Q: What does r2SCAN give for Ta2NbWC2 (space group P3m1)?
A: The formation energy is -0.54 eV/atom.

Q: What does r2SCAN-L give for AsCuGeSe (space group #160) (remark: doubtful: it includes the strain energy of another functional's geometry)?
A: The formation energy is -0.16 eV/atom.

Q: What does PBEsol give for CsHKSb (space group #156)?
A: The formation energy is -0.30 eV/atom.

Task: estimate the PBEsol result for As₄GeS₈ (space group #216).
Answer: formation energy -0.18 eV/atom

Task: estimate the r2SCAN+rVV10 result for C₁₂H₁₁Br₂HgN₉O (space group #2).
Answer: formation energy -0.05 eV/atom

Q: What does r2SCAN give for Cu₃IrO₅ (space group #2)?
A: The formation energy is -0.75 eV/atom.

Task: estimate the r2SCAN+U result for F₈NaRb₂U (space group #119).
Answer: formation energy -3.41 eV/atom

Task: estimate the r2SCANh result for As₁₀Cs₂Na₂P₂Si₁₁Sn (space group #6).
Answer: formation energy -0.30 eV/atom

Task: estimate the WC result for NiRuSc₂ (space group #225).
Answer: formation energy -0.58 eV/atom

Q: What does r2SCAN give for RhW (space group #51)?
A: The formation energy is -0.16 eV/atom.

Q: What does r2SCAN+rVV10 give for K3Tb3PaS8 (space group R-3m)?
A: The formation energy is -2.13 eV/atom.

Task: estimate the rev-vdW-DF2 result for CuLa₂Pd (space group #38) (remark: doubtful: it includes the strain energy of another functional's geometry).
Answer: formation energy -0.49 eV/atom

Q: What does r2SCAN+U give for K₃NpO₉U₂ (space group #164)?
A: The formation energy is -3.09 eV/atom.

Q: What does SevenNet-0 (machine-learned potential) give for Fe3Ni2 (space group P4/mmm)?
A: The formation energy is -0.03 eV/atom.

Q: What does r2SCAN give for MnNiP₂Sc (space group #119)?
A: The formation energy is -0.89 eV/atom.

Task: estimate the HSE06+D3(BJ) result for HfSSe₅TiZr (space group #1).
Answer: formation energy -1.49 eV/atom

Task: estimate the r2SCAN result for Zr2VAlN2 (space group Imm2).
Answer: formation energy -0.87 eV/atom

Task: estimate the r2SCAN+rVV10 result for ordered SnSe₀.₂S₀.₈ (space group #139).
Answer: formation energy -0.42 eV/atom

Q: What does PET-OMat-S (machine-learned potential) give for Co₂GePtSi₂ (space group #38)?
A: The formation energy is -0.32 eV/atom.

Task: estimate the r2SCAN+SOC result for ordered Ti₄Zn₀.₅Cd₀.₅ (space group #65).
Answer: formation energy -0.03 eV/atom

Task: estimate the r2SCAN result for B₁₀H₈Mg (space group #15).
Answer: formation energy -0.17 eV/atom

Q: What does r2SCAN give for HfOs₈Sc₃ (space group #156)?
A: The formation energy is -0.42 eV/atom.

Task: estimate the PBEsol result for Cl₆LiOs (space group #148).
Answer: formation energy -0.80 eV/atom

Q: What does RPA@r2SCAN give for B₄N₃P (space group #38)?
A: The formation energy is -0.60 eV/atom.